Computed values

Ti5Mn4Au (No. 123) by r2SCAN meta-GGA → states at the Fermi level 0.69 per eV per atom
Ti4SiAsN2 (No. 187) by r2SCAN meta-GGA → states at the Fermi level 0.43 per eV per atom
CrPdPt3 (No. 12) by r2SCAN meta-GGA → states at the Fermi level 0.90 per eV per atom
La3Ir3Ga8 (No. 71) by r2SCAN meta-GGA → states at the Fermi level 0.55 per eV per atom
Ca2AuGa (No. 38) by r2SCAN meta-GGA → states at the Fermi level 0.84 per eV per atom
Y3Bi2Se (P-3m1) by r2SCAN+rVV10 → states at the Fermi level 0.28 per eV per atom
Ba2Mg6Al3 (No. 189) by r2SCAN meta-GGA → states at the Fermi level 0.67 per eV per atom
Y2CoPt3Al4 (No. 115) by r2SCAN meta-GGA → states at the Fermi level 0.61 per eV per atom
InRh4S8 (No. 216) by r2SCAN meta-GGA → states at the Fermi level 0.70 per eV per atom
ThMgZn4 (P6/mmm) by r2SCAN meta-GGA → states at the Fermi level 0.40 per eV per atom
Zr5MnSb2 (No. 140) by r2SCAN meta-GGA → states at the Fermi level 0.62 per eV per atom
TiCoNi2 (I4/mmm) by r2SCAN meta-GGA → states at the Fermi level 0.36 per eV per atom
Nb5V5Ge6 (Amm2) by r2SCAN meta-GGA → states at the Fermi level 0.54 per eV per atom
La3Mo2N6 (No. 139) by r2SCAN meta-GGA → states at the Fermi level 0.38 per eV per atom
Pd2Zn3 (No. 166) by r2SCAN meta-GGA → states at the Fermi level 0.18 per eV per atom
Ca4Al3Si (Pmm2) by r2SCAN meta-GGA → states at the Fermi level 0.64 per eV per atom